Computed values

Formula	Symmetry	Case	Theory	Vacuum work function [eV]
GdRu2Ge2 (gadolinium ruthenium germanide)	I4/mmm, No. 139	(001) facet, outermost layer Gd, subsurface Ge	r²SCAN	2.46
Mg-Er compound MgEr2	I4/mmm, No. 139	(001) facet, 13.2 Å film	PBEsol	2.92
Nb3W4Mo4	C2/m	(110) surface, 8.9 Å film	r²SCAN	4.40
Y-Ir-Al compound Y10IrAl3	P63/mmc, No. 194	(10-11) facet, outermost layer Y, subsurface Y and 2 Al	r²SCAN	3.00